Simulation summary

Formula  Symmetry  System  Functional  Result
In2Ag2TeS3  C2  S 2p XPS peak, reference: 2H-TaS2, in space group 194  r2SCAN meta-GGA  BE relative to the VBM 161.36 eV; XPS chemical shift 0.55 eV; core-level binding energy shift due to initial-state effects 0.19 eV; final-state part of the XPS binding energy shift 0.36 eV
wurtz-stannite ZnCu2SiS4  -  Si 2p XPS peak, reference: silicon, in space group 227  r2SCAN meta-GGA  BE relative to the VBM 101.24 eV; XPS chemical shift 2.45 eV; core-level binding energy shift due to initial-state effects 2.06 eV; final-state part of the XPS binding energy shift 0.39 eV
FeO  C2/m  Fe 2p3/2 XPS peak  r2SCAN+U  BE relative to the VBM 709.54 eV
ZnLa2O4  C2/m  La 3d5/2 XPS peak  HSE06 hybrid DFT  BE relative to the VBM 826.75 eV
Ba2InRuO6  P-3m1  In 3d5/2 core level  HSE06 hybrid DFT  BE relative to the VBM 439.59 eV
ZrS2I2  C2/m  S 2p core level, reference: 2H-TaS2, in space group 194  r2SCAN meta-GGA  BE relative to the VBM 161.82 eV; XPS chemical shift 1.01 eV; core-level binding energy shift due to initial-state effects 0.32 eV; final-state part of the XPS binding energy shift 0.69 eV
SnZn2O4  P4122  O 1s XPS peak, reference: IrO2, in space group 136  r2SCAN meta-GGA  BE relative to the VBM 528.62 eV; XPS chemical shift -1.38 eV; core-level binding energy shift due to initial-state effects -2.89 eV; final-state part of the XPS binding energy shift 1.51 eV
VF4  P21/c  F 1s XPS peak  r2SCAN+U  BE relative to the VBM 682.81 eV
Pb5As3O9Cl  P63/m  Pb 4f XPS peak, reference: lead, in space group 225  r2SCAN meta-GGA  BE relative to the VBM 136.79 eV; XPS chemical shift -0.11 eV; core-level binding energy shift due to initial-state effects -1.74 eV; final-state part of the XPS binding energy shift 1.63 eV
LaY7O12  I212121  O 1s core level  HSE06 hybrid DFT  BE relative to the VBM 526.08 eV
VO2(M2)  C2/m  V 2p3/2 XPS peak  r2SCAN+U  BE relative to the VBM 515.72 eV
luzonite-type In0.25Ga0.75P  P-43m  In 3d XPS peak, reference: indium, in space group 139  r2SCAN meta-GGA  BE relative to the VBM 443.70 eV; XPS chemical shift -0.20 eV; core-level binding energy shift due to initial-state effects -0.79 eV; final-state part of the XPS binding energy shift 0.59 eV